First-principles data

[r²SCAN] In3Ga4Sb7 in #119, neutral vacant antimony site (site 3 of 4), supercell size: 28 atoms: average displacement of first-nearest-neighbor atoms away from the defect site = -0.163 Å, maximum host-atom displacement = 0.222 Å
[r²SCAN] MgSc6Cu5 in #65, neutral vacant scandium site (next to 6 Cu, 2 Mg and 6 Sc), supercell size: 36 atoms: average displacement of first-nearest-neighbor atoms away from the defect site = -0.169 Å, maximum host-atom displacement = 2.690 Å